First-principles data

Task: estimate the PET-OMAD-S (machine-learned potential) result for beryllium zinc sulfide (BeZn$_3$S$_4$) [I$\bar{4}$2m, no. 121].
Answer: conventional cell volume 284.9 Å³, number of atoms in the cell 16 and volume per atom 17.81 Å³

Task: estimate the r2SCAN result for lithium actinium silicide (LiAcSi) [P6$_3$/mmc, no. 194].
Answer: cell volume V (Z = 2) 154.5 Å³

Task: estimate the r2SCAN result for lithium calcium arsenide (LiCaAs) [P4/nmm, no. 129].
Answer: volume of the conventional unit cell 170.6 Å³ and number of formula units Z 2

Q: What does rev-vdW-DF2 give for ReSnTe4 [P3m1]?
A: The unit cell volume (Z = 1) is 170.1 Å³.